Simulation summary

When tetragonal Rb2Al2PbSn [P4mm] is calculated with MACE-MPA-0 (machine-learned potential), the enthalpy of formation is -0.10 eV atom⁻¹. When monoclinic Sr2CaWO6 is calculated with HSE06+D3, the enthalpy of formation is -2.95 eV atom⁻¹. We ran r²SCAN on monoclinic LiBaPuO5 [C2/c] and found that its enthalpy of formation is -2.66 eV atom⁻¹. We ran r²SCAN on hexagonal Mg6AuIn [P-6m2] and found that its enthalpy of formation is -0.22 eV atom⁻¹. We ran TM on tetragonal TaMnPtRh [I-4m2] (remark: doubtful: it includes the strain energy of another functional's geometry) and found that its enthalpy of formation is -0.51 eV atom⁻¹. We ran LAK on RbAsTe2 [R3m] (remark: doubtful: it includes the strain energy of another functional's geometry) and found that its enthalpy of formation is -0.34 eV atom⁻¹. We ran MS-B86bl on hexagonal PtNi4In [P-6m2] (remark: doubtful: it includes the strain energy of another functional's geometry) and found that its enthalpy of formation is 0.06 eV atom⁻¹. We ran GGA-PBEsol on Cu2CdGeTe4 [P1] and found that its enthalpy of formation is -0.06 eV atom⁻¹.